First-principles data

Compound; Space group; Case; Method; Work function Φ [eV]
TiV2Mn2; I4/mmm; (001) surface; r²SCAN; 3.4